Calculated properties

r²SCAN predicts that SrCoNi in Imma has an E_above_hull of 296 meV/atom, a cohesive energy of 3.46 eV atom⁻¹, a total density of states (TDOS) at EF of 0.55 per eV per atom, an unenhanced Sommerfeld coefficient γ of 3.87 mJ/(mol K²) and a density ρ of 6.54 g cm⁻³. r²SCAN predicts that Zn3RhCa2 in R-3m, no. 166 has an E_above_hull of 25 meV/atom, a cohesive energy of 2.75 eV atom⁻¹, a total density of states (TDOS) at EF of 0.56 per eV per atom, an unenhanced Sommerfeld coefficient γ of 7.98 mJ/(mol K²) and a density ρ of 5.65 g cm⁻³. r²SCAN gives ZnCr4GeC2 in P-6m2, no. 187 an E_above_hull of 47 meV/atom, a cohesive energy of 4.32 eV atom⁻¹, a total density of states (TDOS) at EF of 0.44 per eV per atom, an unenhanced Sommerfeld coefficient γ of 8.24 mJ/(mol K²) and a density ρ of 6.40 g cm⁻³. r²SCAN gives Pt4MgSr2As3 in P-4m2, no. 115 an E_above_hull of 123 meV/atom, a cohesive energy of 4.53 eV atom⁻¹, a total density of states (TDOS) at EF of 0.47 per eV per atom, an unenhanced Sommerfeld coefficient γ of 11.1 mJ/(mol K²), a density ρ of 9.98 g cm⁻³ and a formation energy per atom including spin-orbit coupling of -0.844 eV atom⁻¹.